Calculated properties

Within r2SCAN+rVV10, K3La2AcSe6 [C2/m, monoclinic] is found to have an average Bader volume per K atom of 22.0 Å^3, an average Bader volume per La atom of 22.5 Å^3, an average Bader volume per Ac atom of 25.9 Å^3 and an average Bader volume per Se atom of 42.3 Å^3.
Within DFT (r2SCAN), YMoFe [R-3m, rhombohedral] is found to have an average Bader volume per Y atom of 15.4 Å^3, an average Bader volume per Mo atom of 21.7 Å^3 and an average Bader volume per Fe atom of 17.9 Å^3.
Within r2SCAN+rVV10, Ag2SnTe3 [Cmc2_1, orthorhombic] is found to have an average Bader volume per Ag atom of 25.4 Å^3, an average Bader volume per Sn atom of 26.6 Å^3 and an average Bader volume per Te atom of 40.1 Å^3.
Within DFT (r2SCAN), Sr3Ag2In7 [R-3m] is found to have an average Bader volume per Sr atom of 21.8 Å^3, an average Bader volume per Ag atom of 24.2 Å^3 and an average Bader volume per In atom of 29.6 Å^3.
Within r2SCAN+rVV10, Cs2Rb2BeAs2 [R-3m, rhombohedral] is found to have an average Bader volume per Cs atom of 42.9 Å^3, an average Bader volume per Rb atom of 32.1 Å^3, an average Bader volume per Be atom of 4.9 Å^3 and an average Bader volume per As atom of 56.9 Å^3.
tavorite-type LiNi(SO4)F was studied in r2SCAN+U, where its average Bader volume per Li atom equals 3.3 Å^3, its average Bader volume per Ni atom equals 8.8 Å^3, its average Bader volume per S atom equals 3.4 Å^3, its average Bader volume per O atom equals 14.5 Å^3 and its average Bader volume per F atom equals 13.1 Å^3.
Within DFT (r2SCAN), Sr2RhPd3As4 [P-4m2] is found to have an average Bader volume per Sr atom of 18.0 Å^3, an average Bader volume per Rh atom of 20.1 Å^3, an average Bader volume per Pd atom of 19.8 Å^3 and an average Bader volume per As atom of 20.4 Å^3.
Within r2SCAN+rVV10, C10H8AgN3O2 [P2/c, monoclinic] is found to have an average Bader volume per Ag atom of 20.7 Å^3, an average Bader volume per C atom of 9.9 Å^3, an average Bader volume per O atom of 15.2 Å^3, an average Bader volume per N atom of 12.0 Å^3 and an average Bader volume per H atom of 6.1 Å^3.